Computed values

According to r²SCAN, monoclinic BaFe$_{2}$TeSe$_{2}$ (No. 6) has a cell volume V of 325.9 Å³, a number of atoms in the cell of 12 and a volume per atom of 27.16 Å³.
At the MACE-MPA-0 (machine-learned potential) level, KIn2Ga (F-43m) shows a cell volume V (Z = 4) of 441.2 Å³ and a volume per atom of 27.57 Å³.
At the PBEsol level, tetragonal MoCu$_{3}$S$_{4}$ (No. 111) shows a cell volume V of 145.6 Å³, a number of formula units Z of 1 and a volume per atom of 18.19 Å³.
According to PBE, Li3Zn2SbO6 (C2/m) has a cell volume V (Z = 2) of 240.4 Å³.
According to PET-MAD-S 1.6 (machine-learned potential), monoclinic HgCd$_{5}$Te$_{6}$ (No. 8) has a cell volume V (Z = 2) of 845.7 Å³ and a volume per atom of 35.24 Å³.
According to r²SCAN, orthorhombic Y$_{2}$Pt$_{3}$ (No. 71) has a cell volume V of 206.8 Å³ and a number of atoms in the cell of 10.
At the r²SCAN level, tetragonal YNi$_{4}$Sn$_{6}$ (No. 121) shows a cell volume V (Z = 2) of 426.6 Å³.
At the r²SCAN level, rhombohedral K$_{7}$BaY$_{2}$B$_{15}$O$_{30}$ (No. 155) shows a cell volume V (hexagonal axes) of 2322 Å³ and a number of formula units Z of 3.